| compound | space group | theory | result |
|---|---|---|---|
| CuZnW2O8 | P-1 | r2SCAN | shear modulus 55 GPa; Young's modulus 147 GPa |
| HfTiCSb | P63mc | r2SCAN | shear modulus 55.2 GPa; Young's modulus 147 GPa; Poisson ratio 0.33; density 9.26 g/cm³; hydrostatic bulk modulus 149 GPa; universal anisotropy index 2.8 |